Calculated properties

Crystal; Symmetry; Method; Vibrational contribution to the free energy at 50 K [meV atom⁻¹]; Vibrational contribution to the free energy at 100 K [meV atom⁻¹]; Vibrational contribution to the free energy at 200 K [meV atom⁻¹]; Vibrational contribution to the free energy at 298 K [meV atom⁻¹]; Vibrational contribution to the free energy at 600 K [meV atom⁻¹]; Vibrational contribution to the free energy at 1000 K [meV atom⁻¹]
MgIn2N2; R-3m, No. 166; DFT-r2SCAN; 53; 51; 39; 19; -81; -272
Ba2GaSbS5; Pnma, No. 62; r²SCAN+rVV10; 31; 27; 6; -26; -164; -408
CsKNaSb; P-3m1, No. 164; r²SCAN+rVV10; 15; 6; -28; -73; -256; -559
Ba2Bi2Si4O13; C2/c, No. 15; DFT-r2SCAN; 77; 75; 64; 46; -42; -213
Hf3SiO8; P-43m, No. 215; DFT-r2SCAN; 78; 77; 69; 55; -21; -177
Ba4SeS3; Cmmm; r²SCAN+rVV10; 22; 16; -9; -46; -203; -470
Y2MgGeO6; R-3, No. 148; DFT-r2SCAN; 68; 66; 56; 40; -46; -216
Bi2Te2S; R3m, No. 160; r²SCAN+rVV10; 17; 9; -22; -65; -241; -534
SbS2; C2/m, No. 12; r²SCAN+rVV10; 34; 29; 9; -22; -158; -397
lithium tetrafluoroaurate; C2/c, No. 15; DFT-r2SCAN; 54; 51; 38; 16; -90; -286
Y2Te4O11; C2/c, No. 15; DFT-r2SCAN; 61; 59; 48; 29; -68; -251
Bi2FeInO6; R3, No. 146; r²SCAN+U; 53; 50; 37; 16; -88; -283
MgFeF5; P21/c, No. 14; r²SCAN+U; 55; 54; 43; 24; -72; -257
BaTb2S4; Pnma, No. 62; r²SCAN+rVV10; 31; 27; 8; -22; -156; -394
NiTi4(PO4)6; R-3; r²SCAN+U; 94; 93; 86; 73; 4; -140
Mg4P6N12Se; I-43m, No. 217; DFT-r2SCAN; 105; 104; 99; 90; 31; -97